Calculated properties

Task: estimate the r²SCAN result for HfZrRuRh (space group F-43m).
Answer: formation energy relative to the convex hull 74 meV per atom, atomization energy per atom 6.74 eV per atom, N(EF) 0.77 per eV per atom, unenhanced Sommerfeld coefficient γ 7.28 mJ/(mol K²), mass density 11.41 g/cc and ΔHf (incl. SOC) -0.798 eV per atom